| formula | symmetry | case | theory | remark | result |
|---|---|---|---|---|---|
| Li4CoF7 | Imm2 | - | r2SCAN+U | - | net magnetic moment 0.00 μB per atom |
| LaZnGa₃ | No. 107 | - | r2SCAN | - | volume 19.9 Å³ per atom |
| scheelite-type lutetium vanadate | - | Mg substitutional on Lu (Mg_{Lu}) | DD-RSH-CAM | - | transition level above valence band (+1/-1) 1.67 eV; transition level below conduction band (+1/-1) 3.70 eV |
| KDyMgCl₆ | No. 163 | - | r2SCAN+rVV10 | - | nearest neighbours (Mg–Cl) 2.51 Å; nearest neighbours (Dy–Cl) 2.63 Å; nearest neighbours (K–Cl) 3.08 Å |
| Ba₂Pd | No. 136 | - | r2SCAN, for the best-conducting or the mean polarisation | above a zero of ε1 at 0.28 eV that is too damped to count | energy of the lowest plasmon for the best-conducting or the mean polarisation 5.61 eV |
| SrTl(111) deposited on cubic ZrO₂(111) | - | - | r2SCAN+rVV10 | this method failed a lab check: work of separation | work of separation 0.76 J/m² |
| a-Ge₂₁As₁₃Se₆₆ | - | - | r2SCAN+D3 | a learned potential made the glass | formation energy -0.134 eV/atom |
| VSbTe₄ | No. 12 | - | r2SCAN+rVV10 | - | elastic constant (C46) -1.3 GPa |
| Ti₃Sn | No. 221 | - | r2SCAN | - | largest atomic moment 1.07 μB; magnetisation 0.63 T; size of the spin polarisation at Fermi level 54 %; lead of parallel spins over the best other order 15 meV per magnetic atom |
| aluminium orthoborate | No. 9 | - | r2SCAN | - | density 2.84 g/cm³; energy above competing phases 118 meV/atom; cohesive energy 6.48 eV/atom |
| NaAlS₂ | No. 166 | at the lattice parameters of AgAlS₂ | HSE06 | - | mean electron effective mass 0.31 electron masses |
| V₄SnC₂As | No. 187 | - | r2SCAN | - | unscreened plasma energy of free electrons 3.61 eV; least unscreened plasma energy over polarisations 2.92 eV; lowest plasmon 17.71 eV; plasmonic quality −ε1/ε2 at 633 nm 0.00; sunlight absorbed by an opaque piece 43 %; daylight through a 10 nm film 27 % |
| Pr2AuP3 | Pnma | - | r2SCAN | - | resistivity times mean free path along worst axis 276 ×10⁻¹⁶ Ω m² |
| Ca2Bi2Se5 | P-3m1 | - | r2SCAN with spin–orbit coupling | The undoped crystal's own electrons and holes change the coefficient by 10 μV/K or more up to 10¹⁸ per cm³ at 600 K and up to 10¹⁹ at 900 K, and the second set's often at heavier doping and lower temperature too. Those values, of which some even have their sign reversed, hang on the gap, and on giving electrons and holes the same relaxation time. r2SCAN usually makes a gap too narrow. HSE06 gives these bands a gap of 0.72 eV | undoped Seebeck coefficient (a, 300 K) -268 μV/K; undoped Seebeck coefficient (a, 600 K) -141 μV/K; undoped Seebeck coefficient (a, 900 K) -122 μV/K; undoped Seebeck coefficient (c, 300 K) -357 μV/K; undoped Seebeck coefficient (c, 600 K) -251 μV/K |
| NaScBr3 | P-1 | - | r2SCAN+rVV10 shifted to the HSE06 gap | - | refractive index at 589 nm (at 14° from b) 1.62; refractive index at 589 nm (at 28° from a) 1.96; refractive index at 589 nm (at 42° from c) 3.02 |
| Ti₅TaAl₄ | No. 123 | - | r2SCAN | - | states at the Fermi level 0.61 per eV per atom |
| Ca₄Ni | No. 72 | - | r2SCAN | - | mean Bader charge (Ca) 0.78 e; mean Bader charge (Ni) -3.11 e |
| SrCa₂Te₃ | No. 71 | - | r2SCAN with spin–orbit coupling | - | undoped Seebeck coefficient (a, 900 K) -258 μV/K; undoped Seebeck coefficient (b, 900 K) -240 μV/K; undoped Seebeck coefficient (c, 900 K) -223 μV/K |
| MoFeP | No. 189 | - | r2SCAN | - | plasma frequency 1.77 eV; rms Fermi velocity 1.41 ×10⁵ m/s; resistivity times mean free path 24.0 ×10⁻¹⁶ Ω m²; lowest plasma frequency 1.62 eV; highest plasma frequency 2.05 eV; resistivity times mean free path along best axis 19.1 ×10⁻¹⁶ Ω m² |
| La4Se5S | Immm | - | r2SCAN with spin–orbit coupling | - | valence spin splitting 0.00 meV; valence spin splitting coefficient α 0.00 eV Å; conduction spin splitting 0.00 meV; conduction spin splitting coefficient α 0.00 eV Å |
| RbCN₃H₄ | No. 62 | - | the study of doping limits (r2SCAN+rVV10, against HSE06's band edges) | - | n-type doping limit below the conduction-band bottom 2.25 eV |
| Tl₃SbS₃ | No. 160 | S-site vacancy (V_{S}) | HSE06 | further charges may be stable | transition level above valence band (+2/+1) 0.88 eV; transition level below conduction band (+2/+1) 1.05 eV; transition level above valence band (+1/0) 1.04 eV; transition level below conduction band (+1/0) 0.89 eV |
| BiTeSe | No. 12 | - | r2SCAN+rVV10 | - | elastic constant (C44) 26.3 GPa; elastic constant (C55) 7.9 GPa; elastic constant (C66) 7.2 GPa; elastic constant (C15) -7.2 GPa; elastic constant (C25) 5.9 GPa; elastic constant (C35) 3.7 GPa |
| In2GaAsSb2 | I-4m2 | neutral Ga-on-Sb antisite, 30-atom cell | r2SCAN | - | mean outward shift of the defect site's first shell of neighbours -0.164 Å; largest shift of a host atom 0.256 Å |